Crystal	Symmetry	Method	Remark	Enthalpy of mixing ΔH_mix from the Cmc21 end members As2OS2 and Sb2OS2 [meV per atom]
SbAsOS2	Cmc21	MACE-MPA-0+D3(BJ) (machine-learned potential)	doubtful: the cell and its end members may not have kept one structure	-7.982